Computed values

When Nb3Sb (space group Pm-3n) is calculated with revPBE (remark: doubtful), the density of states within about 0.2 eV of the Fermi energy is 0.499 states/eV per atom.

When δ′-Al₃Li is calculated with r2SCAN, the calculated band gap is 0.0 eV.

We ran r2SCAN+U on rhombohedral NiMnB₂O₆ (space group R-3, No. 148) and found that its density ρ is 4.49 g/cm^3.

We ran PBE on ScCoGa5 (space group P4/mmm) and found that its density ρ is 6.58 g/cm^3, its formation energy ΔEcp relative to the most competing phases is -24 meV/atom, its cohesive energy per atom is 3.62 eV atom⁻¹ and its N(EF) is 0.32 per eV per atom.

When rhombohedral ZnK₄P₂ (space group R-3m, No. 166) is calculated with r2SCAN+rVV10, the density ρ is 2.01 g/cm^3, the formation energy ΔEcp relative to the most competing phases is -60 meV/atom and the cohesive energy per atom is 2.30 eV atom⁻¹.

When rhombohedral SnZn₅ (space group R32, No. 155) (under an applied pressure of 15 GPa) is calculated with PBE, the dilatation ΔV/V is -17.98 %.

We ran r2SCAN on orthorhombic CoAg₂Te₂ (space group Ibam, No. 72) and found that its density ρ is 8.06 g/cm^3, its formation energy ΔEcp relative to the most competing phases is 101 meV/atom, its cohesive energy per atom is 3.01 eV atom⁻¹ and its N(EF) is 0.39 per eV per atom.

We ran HSE06 on tetragonal RuMg₂H₆ (space group I4/m, No. 87) and found that its calculated smallest valence-to-conduction band separation at the same k-point is 4.56 eV.

When tetragonal Sc₂ON (space group I4₁/amd, No. 141) is calculated with r2SCAN, the E_form is -2.8 eV atom⁻¹.

We ran PET-OMAD-S (machine-learned potential) on Heusler AlPd₂Ti (space group Fm-3m, No. 225) and found that its bulk elastic modulus is 158 GPa.

We ran MACE-MPA-0 (machine-learned potential) on cubic Al₂Y (space group Fd-3m, No. 227) (remark: without LO-TO splitting) and found that its highest phonon wavenumber at q = 0 (without LO–TO splitting) is 317 cm⁻¹.

We ran r2SCAN+U on cubic Mn₇O₈ (space group Fm-3m, No. 225) and found that its density ρ is 5.01 g/cm^3.

When rhombohedral SrSiF₆ (space group R-3m, No. 166) is calculated with HSE06, the E_form is -3.7 eV atom⁻¹.

We ran r2SCAN on hexagonal RuWAlC (space group P-6m2, No. 187) and found that its density ρ is 11.01 g/cm^3, its average nearest-neighbor distance ⟨dNN⟩ is 2.233 angstrom, its a is 2.919 angstrom, its unit-cell edge length c is 13.24 angstrom and its average Al-site bond length (3 nearest neighbors) is 2.073 angstrom.

We ran r2SCAN+rVV10 with independent particles and r2SCAN+rVV10's gap on monoclinic CdBi₂S₄ (space group C2/m, No. 12) (gap: own, wavelength: 589, thickness: 500) and found that its spread in the absorption edge across light polarizations is 0.32 eV, its α at λ = 589 nm is 2.90 per μm, its photovoltaic efficiency limit for an absorber thickness of 500 nm is 20.2 % and its ε∞ (IPA) is 11.08.

We ran r2SCAN+rVV10 on orthorhombic LuLaSe₃ (space group Pnma, No. 62) and found that its density ρ is 7.04 g/cm^3, its formation energy ΔEcp relative to the most competing phases is 30 meV/atom and its cohesive energy per atom is 5.60 eV atom⁻¹.